[hybrid DFT (HSE06)] AuCuSb in F-43m: unit cell volume = 247.4 Å³, number of atoms in the cell = 12
[DFT (PBE)] Ta2C in P-31m: unit cell volume = 125.6 Å³, number of atoms in the cell = 9, volume per atom = 13.96 Å³
[DFT (r2SCAN)] CsTlRuF6 in F-43m: unit cell volume = 678.8 Å³, number of formula units Z = 4, volume per atom = 18.85 Å³
[DFT (PBEsol)] Na2CuScF6 in Fm-3m: unit cell volume (Z = 4) = 563.8 Å³, volume per atom = 14.09 Å³